Formula; Symmetry; Functional; Density ρ [g/cm^3]
tetragonal Ni2PrSb2; P4/nmm; r2SCAN; 8.36